DFT results

- C20H12Cl4N2O2 (P-1): r²SCAN+rVV10 bulk modulus B 14 GPa